Within optB88-vdW, orthorhombic K2CuAs [Cmcm] is found to have a unit cell volume (Z = 4) of 444.9 Å³.